Simulation summary

Sc3Ir3Ge2B (P-62m, #189); r²SCAN; energy above hull: 34 meV/atom; cohesive energy: 6.24 eV/atom; states at Fermi level: 0.30 per eV per atom; unenhanced Sommerfeld coefficient: 6.48 mJ/(mol K²); density: 10.59 g/cm³; formation energy with spin-orbit coupling: -0.966 eV/atom
ordered CdTe0.75Se0.25 (P-43m, #215); PET-OMAD-S (machine-learned potential); mean linear thermal expansion coefficient at 300 K: 3.524 10⁻⁶/K; mean Grüneisen parameter at 300 K: 0.366; heat capacity at constant pressure at 300 K: 48.64 J/(mol K); entropy at 298.15 K: 93.52 J/(mol K)
CoSe2 (Fd-3m, #227), (001)-oriented surface, 4.8 Å thick film; PBEsol+DMFT; electronic heat capacity coefficient γ: 4.767 mJ/(mol K²)
LaFeGa (C2/m, #12); r²SCAN; energy above hull: 184 meV/atom; cohesive energy: 4.09 eV/atom; states at Fermi level: 0.50 per eV per atom; unenhanced Sommerfeld coefficient: 3.54 mJ/(mol K²); density: 6.78 g/cm³
KBaFe2Cl8 (P-1, #2); r2SCAN+U+rVV10; energy above hull: 75 meV/atom; states at Fermi level: 0.70 per eV per atom; unenhanced Sommerfeld coefficient: 19.8 mJ/(mol K²); density: 2.77 g/cm³
Mn7Sn(PO4)12 (P1, #1); r2SCAN+U; energy above hull: 87 meV/atom; states at Fermi level: 0.30 per eV per atom; unenhanced Sommerfeld coefficient: 48.3 mJ/(mol K²); density: 3.48 g/cm³
Ca2LaRh (Pnma, #62); r²SCAN; energy above hull: 7 meV/atom; cohesive energy: 3.79 eV/atom; states at Fermi level: 0.55 per eV per atom; unenhanced Sommerfeld coefficient: 5.20 mJ/(mol K²); density: 4.26 g/cm³
sulvanite-type Cu3VTe4 (P-43m); r2SCAN+rVV10, harmonic; top of the phonon spectrum by r2SCAN: 301 cm⁻¹; vibrational entropy at 298 K by r2SCAN: 301.6 J/(mol K); most imaginary phonon (negative, or 0 if there is none) by r2SCAN: 0 cm⁻¹; root-mean-square displacement of Te along one axis at 0 K by r2SCAN: 0.0388 Å; mean frequency of Te's vibrations by r2SCAN: 122 cm⁻¹; mean force constant of Te by r2SCAN: 142 N/m
Y2ZnAl (Fm-3m); r²SCAN; energy above hull: 5 meV/atom; cohesive energy: 3.75 eV/atom; states at Fermi level: 0.56 per eV per atom; unenhanced Sommerfeld coefficient: 5.24 mJ/(mol K²); density: 4.85 g/cm³
VAuGa (P-62m, #189), in the unit cell of VIrGa; PBEsol+DMFT; electronic heat capacity coefficient γ: 26.958 mJ/(mol K²)
Sc4AlN3 (P63/mmc); r2SCAN, quasi-harmonic to first order, at constant pressure, with the electrons' part, if any; heat capacity at constant pressure at 300 K by r2SCAN: 161.6 J/(mol K)
Ba2SrBiO6 (P21/c); r²SCAN; vibrational entropy (50 K): 38 J/(mol K); vibrational entropy (100 K): 108 J/(mol K); vibrational entropy (200 K): 223 J/(mol K); vibrational entropy (298 K): 305 J/(mol K); vibrational entropy (600 K): 467 J/(mol K); vibrational entropy (1000 K): 592 J/(mol K)
CoNi (Cm, #8); r²SCAN; energy above hull: 28 meV/atom; cohesive energy: 4.69 eV/atom; states at Fermi level: 0.83 per eV per atom; unenhanced Sommerfeld coefficient: 3.92 mJ/(mol K²); density: 9.21 g/cm³
K2PtC2 (P-3m1, #164); r²SCAN; vibrational entropy (50 K): 29.0 J/(mol K); vibrational entropy (100 K): 67.5 J/(mol K); vibrational entropy (200 K): 123.5 J/(mol K); vibrational entropy (298 K): 162.5 J/(mol K); vibrational entropy (600 K): 239.0 J/(mol K); vibrational entropy (1000 K): 299.0 J/(mol K)
K2PtF6 (P-3m1, #164); r²SCAN; isochoric heat capacity (50 K): 58.5 J/(mol K); isochoric heat capacity (100 K): 115.2 J/(mol K); isochoric heat capacity (200 K): 167.4 J/(mol K); isochoric heat capacity (298 K): 191.7 J/(mol K); isochoric heat capacity (600 K): 214.2 J/(mol K); isochoric heat capacity (1000 K): 220.5 J/(mol K)
Ca2CrMoO8 (I-4m2, #119); PBEsol; entropy at 298.15 K: 258.6 J/(mol K); long-wavelength refractive index (mean over directions): 1.883; birefringence (extraordinary less ordinary index): 0.107